DFT results

Within r2SCAN+rVV10, In6IBr5 (space group C2/m, no. 12) is found to have a normalized first moment of the occupied Br 4p projected density of states about the VBM of -3.42 eV.
A N-for-Te substitution in Cu2Al2Te3S (space group C2, no. 5) (Wyckoff 4c, x = 0.25, y = 0.72, z = 0.76, in the chemical potential limit that most favors the defect) was studied in r2SCAN+rVV10 with HSE06 band edges, where its energy of defect formation with the Fermi level at the gap centre equals 2.24 eV.